Computed values

Formula, Symmetry, Method, Result
SrPt₂Al₉, "I4₁/amd, #141", r²SCAN, bandwidth of hyperbolic dispersion 0.00 eV; average interband ε₂ between 800 and 2500 nm 56
cupric tetrafluoroborate (Cu(BF₄)₂), "C2/m, #12", r2SCAN+rVV10, magnetization M 0.00 μB/atom